Formula; Space group; Functional; Remark; Result
ScTaB4; P6/mmm; DFT-r2SCAN; -; unit-cell volume (Z = 1) 56.58 Å³
Ta3Cu2AuZn6; Cmmm; SevenNet-0 (machine-learned potential); doubtful: it relaxed to a cell whose proportions differ from the given one's by over 8%; "unit cell volume 366.1 Å³; number of atoms in the cell 24; volume per atom 15.25 Å³"
PbSiGe2; P3m1; PET-OMat-S (machine-learned potential); -; "unit cell volume 218.3 Å³; number of atoms in the cell 8"
TaSiC2; P3m1; PET-OMAD-S (machine-learned potential); -; "unit cell volume 48.88 Å³; number of atoms in the cell 4; volume per atom 12.22 Å³"
CoRu2Al3; P-3m1; DFT-r2SCAN; -; "unit cell volume (6 atoms) 76.00 Å³; volume per atom 12.67 Å³"
BaCu2GaSn; P4/nmm; DFT-r2SCAN; -; "unit-cell volume 219.8 Å³; number of formula units Z 2"
trirutile-type NiTa2O6; -; PBE+U; -; "cell volume 210.6 Å³; number of atoms in the cell 18"
InGa2AlSe4; P3m1; vdW-DF-cx; -; "volume of the conventional unit cell 410.9 Å³; number of formula units Z 2"
Fe5F14; P-1; r²SCAN+U; -; "unit cell volume 239.0 Å³; number of formula units Z 1"
Mg2InSbO6; R3; DFT-r2SCAN; -; "conventional cell volume (hexagonal axes, Z = 3) 336.3 Å³; volume per atom 11.21 Å³"
In3PAs2; P3m1; DFT-PBEsol; -; "cell volume V 163.0 Å³; number of atoms in the cell 6"
AlAg3; Pm-3m; PET-OMat-S (machine-learned potential); -; "conventional cell volume 68.54 Å³; number of formula units Z 1"
Zr4Ti2Ni9; Cm; MACE-MPA-0 (machine-learned potential); -; "cell volume V 432.8 Å³; number of formula units Z 2"
ZrMoS4; Pmma; PBE+D3(BJ); -; "unit cell volume (Z = 2) 229.4 Å³; volume per atom 19.12 Å³"
Ag2TlBSe4; I-4; PET-OMAD-S (machine-learned potential); -; "volume of the unit cell 373.2 Å³; number of atoms in the cell 16"
Gd3Pt4; R-3; DFT-r2SCAN; -; unit cell volume (hexagonal axes, 42 atoms) 881.6 Å³
W3MnRh4; Pmm2; DFT-r2SCAN; -; "conventional cell volume 115.7 Å³; number of atoms in the cell 8"
TiTaMo4; Cmmm; PET-OMat-S (machine-learned potential); -; volume of the conventional unit cell (12 atoms) 193.9 Å³
Sc9Al3O2; P-3m1; DFT-r2SCAN; -; cell volume V (Z = 1) 255.9 Å³
TiTa4Mn5; P4/mmm; DFT-r2SCAN; -; unit-cell volume (Z = 1) 139.0 Å³
Ta3V7P6; P-62m; DFT-PBE; -; unit-cell volume (Z = 1) 213.8 Å³
In2GaAlSb4; I-42m; DFT-r2SCAN; -; unit cell volume (16 atoms) 512.9 Å³
WRu6Al5; Cmmm; DFT-PBEsol; -; volume of the conventional unit cell (24 atoms) 322.3 Å³
Mn3Co11Si2; Pm-3m; DFT-r2SCAN; -; "unit-cell volume 180.3 Å³; number of formula units Z 1"